Within r2SCAN+rVV10, the Mg2HgTe3(0 1 0) surface in Cc is found to have a γ_surf of 0.36 J/m².
Within r2SCAN+rVV10, Sb2CNH3F14 in P2_1/m is found to have a N–H nearest-neighbor distance of 1.03 angstrom, a C–F nearest-neighbor distance of 1.32 angstrom, a H–F nearest-neighbor distance of 1.80 angstrom and a Sb–F nearest-neighbor distance of 1.86 angstrom.
Within r2SCAN shifted to the HSE06 gap, CsSn in P-43n is found to have a direct optical absorption coefficient α at λ = 589 nm of 17 per μm and a maximum theoretical PV efficiency for a 0.5-micrometer-thick absorber (direct absorption only) of 29.9 %.
Within HLE16, the In5P4As(1 0 0) surface in I-4 (film thickness 9.3 Å) is found to have a surface electron affinity of 4.02 eV.
Cd3MgS4 in R3m was studied in DFT (PBEsol), where its harmonic mean of the directional hole effective masses equals 0.377 m0.
Ba3In2O5Te in P4/mmm was studied in r2SCAN meta-GGA, where its bulk modulus B_0 equals 77 GPa.
Within MACE-MPA-0+D3(BJ) (machine-learned potential), KBa2ReO6 in Fm-3m is found to have a lowest ω_opt(Γ) (< 0 if imaginary) of -170.3 1/cm.
Within HSE06 hybrid DFT, Cs2Tl8Al10HfGe9O40 in P-4 is found to have a volume per atom of 19.1 Å³/atom.
Within rVV10, a sheet of Hf3TiTe8 in R-3m (2 layers) is found to have a cleavage energy E_cl of 0.39 J/m².
Within r2SCAN meta-GGA, Ca2MgGe2O7 in P-42_1m is found to have a G of 19.4 GPa, an E-modulus of 54.1 GPa, a Poisson's coefficient ν of 0.39, a crystal density of 3.67 g/cm3, a K of 85.4 GPa and a Ranganathan–Ostoja-Starzewski anisotropy index of 5.8.
K2FeF6 in C2/m was studied in r2SCAN+U, where its average spin moment m_s per Fe site including the moments it induces equals 4 μB.
A defect pair of a Ga dopant on an Al site and a Si dopant on an Al site in 2H-AlN was studied in HSE06 hybrid DFT, where its E(+1/-1) - E_VBM equals 5.42 eV and its E_CBM - E(+1/-1) equals 0.18 eV.
Pd12Au3In in P4/mmm was studied in r2SCAN meta-GGA, where its resistivity × MFP, worst axis equals 9.85 ×10⁻¹⁶ Ω m² and its charge-current spin polarization P_j equals 3 %.
InAlS3 in Cmc2_1 was studied in r2SCAN+rVV10 and r2SCAN, where its conduction-band Fröhlich electron–phonon coupling constant equals 0.909, its polaron binding energy E_pol (electron) equals 36 meV, its electron polaron effective mass equals 0.43 m0 and its average longitudinal optical (LO) phonon energy equals 39 meV.
Within EAM (force field), Mo2Co3Ni in P-6m2 is found to have a volume per atom of 13.1 Å³/atom.
ZrSnO4 in Cmmm (temperature: 300, mass of: Sn, mass: 91.2) was studied in Boltzmann equation in PET-MAD, on a structure that the potential relaxed and DFT didn't, with Sn's mass set to 91.2, where its coherence fraction κ_C/κ_L at 300 K (MLIP, BTE, one element's mass changed) equals 1.03 %, its 4ph share of the total scattering rate of heat-carrying phonons at 300 K (phonon BTE with an ML potential, mass substitution on one element) equals 4.8 %, its mean free path Λ_50 at which the normalized cumulative κ_lat reaches 0.5 (BTE with an ML potential, one element's mass modified, T = 300 K) equals 52.7 nm, its a-axis lattice thermal conductivity at 300 K (BTE, machine-learned potential, atomic mass of one element modified) equals 22.56 W/m-K, its MLIP-based phonon thermal conductivity in the b direction at 300 K from Boltzmann transport theory with one element's mass artificially altered equals 26.01 W/m-K and its phonon thermal conductivity in the c direction at 300 K from the Boltzmann transport equation using a machine-learned interatomic potential, with one element's mass altered equals 40.46 W/m-K.
Mn3B7O13Br in F-43c was studied in r2SCAN+U, where its energy above hull (E_hull) equals 8 meV atom⁻¹ and its crystal density equals 3.80 g/cm3.
Within r2SCAN meta-GGA, Zn2MnS3 in Cc is found to have a mean Bader atomic volume of zinc of 13.2 Å³, a mean Bader atomic volume of manganese of 13.9 Å³ and a mean Bader atomic volume of sulfur of 27.0 Å³.
Ti4Fe3Ir in P4/mmm was studied in PET-OMat-S (machine-learned potential), where its elastic stiffness coefficient c44 equals 75.10 GPa, its Voigt-Reuss-Hill Poisson ratio ν_VRH equals 0.325, its v_L (polycrystal) equals 5.773 km s⁻¹, its transverse elastic wave velocity in the polycrystal equals 2.939 km s⁻¹ and its Debye characteristic temperature from elastic data equals 412.0 K.
2H-CuAlO2 in P63/mmc (-1.2% biaxial strain in the (11-20) plane) was studied in M11-L, where its computed minimum direct band gap equals 3.247 eV.
Within r2SCAN with HSE06 band edges, La on Mg's site in La2MgGeO6 in R-3 is found to have a number of unpaired electrons per defect of charge +1 of 0.00 and a number of unpaired electrons per defect of charge 0 of 1.
NaSr4B3N6 in Im-3m was studied in r2SCAN meta-GGA, where its mean onsite force constant of the sodium atoms equals 82 N/m, its mean onsite force constant of the strontium atoms equals 93 N/m, its mean onsite force constant of the boron atoms equals 577 N/m and its mean onsite force constant of the nitrogen atoms equals 339 N/m.
Within r2SCAN meta-GGA, FeSeS in Pmn2_1 (calculated at 300 K) is found to have a phonon frequency below which 50% of the heat is carried for a grain size of 100 nm of 137 1/cm and a phonon frequency below which 90% of the heat is carried for a grain size of 100 nm of 259 1/cm.
Within r2SCAN+rVV10, Tl2IBr in P4/mmm is found to have an EFG V_zz (I) of -0.178 ×10²¹ V/m², an EFG asymmetry parameter η at the I site of 0.00, a modulus of the iodine nuclear quadrupole coupling e²Qq/h of 2.97 MHz, a highest I NQR frequency of 0.890 MHz, an EFG V_zz (Br) of 0.083 ×10²¹ V/m² and an EFG asymmetry parameter η at the Br site of 0.00.